{"formula": "Ni3Ge", "sg": "P63/mmc", "xc": "r2SCAN", "unit cell volume (Z = 2) [Å³]": 88.24}
{"formula": "BaAg2ZrTe4", "sg": "Cmm2", "xc": "SevenNet-l3i5 (machine-learned potential)", "unit cell volume [Å³]": 573.9, "number of formula units Z": 2, "volume per atom [Å³]": 35.87}
{"formula": "Ni2Mo", "sg": "P63/mmc", "xc": "PBE", "unit cell volume (12 atoms) [Å³]": 147.3}
{"formula": "NaAgBr2", "sg": "P4/mmm", "xc": "PET-OMAD-S (machine-learned potential)", "unit cell volume (4 atoms) [Å³]": 96.13}